- hexagonal Zr₃Os₄Si₂ (P6̄2m): PBE unit cell volume 150.0 Å³, number of formula units Z 1
- orthorhombic ScHf₂Sn (Cmcm): r2SCAN unit cell volume (Z = 4) 372.5 Å³
- trigonal BaAlSiH (P3m1): PBE volume of the unit cell 84.64 Å³, number of formula units Z 1
- orthorhombic RbKNaTiOF₅ (Imm2): PBEsol cell volume V (Z = 2) 296.4 Å³
- tetragonal Al₂PN (P4/mmm): PET-OMAD-S (machine-learned potential) cell volume (4 atoms) 49.81 Å³
- orthorhombic silver niobium oxide (Pmc2₁): r2SCAN unit cell volume 245.8 Å³, number of atoms in the cell 20
- orthorhombic GaB₅N₃P₃ (Amm2): PET-OMat-S+D3(BJ) (machine-learned potential) unit cell volume (24 atoms) 305.2 Å³
- Ca2Pt6B (Fm-3m): r2SCAN unit-cell volume 573.1 Å³, number of atoms in the cell 36, volume per atom 15.92 Å³
- tetragonal SrRuGe₃ (I4mm): PBEsol cell volume V 198.6 Å³, number of formula units Z 2, volume per atom 19.86 Å³
- cubic ZrMnCoRh (F4̄3m): r2SCAN volume of the unit cell (16 atoms) 243.2 Å³
- HfW2VN2 (P4mm): PET-OMat-S (machine-learned potential) unit cell volume 73.61 Å³, number of formula units Z 1
- monoclinic Pt₄Se₇Te (Cm): PBE+D3(BJ) unit-cell volume 488.0 Å³, number of formula units Z 2
- KTaS3 (R3m): MS2 volume of the unit cell (hexagonal axes, Z = 3) 349.9 Å³, volume per atom 23.33 Å³
- orthorhombic HfScPdAu₃ (Imm2): HSE06 volume of the unit cell (Z = 4) 430.5 Å³, volume per atom 17.94 Å³
- monoclinic TaNbCl₆Br₂ (C2): MACE-MPA-0+D3(BJ) (machine-learned potential) unit cell volume 522.0 Å³, number of formula units Z 2
- orthorhombic Al₃GaPAsSb₂ (Amm2): SevenNet-0 (machine-learned potential) cell volume V 412.3 Å³, number of atoms in the cell 16, volume per atom 25.77 Å³
- tetragonal Mg₂Cd₃Se₅ (I4̄m2): HSE06 cell volume 558.2 Å³, number of atoms in the cell 20, volume per atom 27.91 Å³
- WMoO6 (I212121): HSE06 conventional cell volume 534.7 Å³, number of formula units Z 4
- tetragonal CaRhSiN (P4/nmm): MS-PBEl volume of the unit cell (Z = 2) 127.0 Å³
- tetragonal K₂CuPdF₆ (I4/mmm): r2SCAN+U volume of the conventional unit cell (20 atoms) 287.2 Å³
- In3Ga2Sb5 (Cm): PBEsol unit cell volume 641.5 Å³, number of formula units Z 2, volume per atom 32.07 Å³
- wurtzite zinc(II) sulfide (P6₃mc): PBE unit-cell volume (Z = 2) 82.30 Å³
- rhombohedral V₂Mn₃CoGe₂ (R3m): PBEsol conventional cell volume (hexagonal axes, 24 atoms) 273.3 Å³
- rhombohedral Sc₂Co₃Si (R3̄m): PBE unit cell volume (hexagonal axes) 245.3 Å³, number of atoms in the cell 18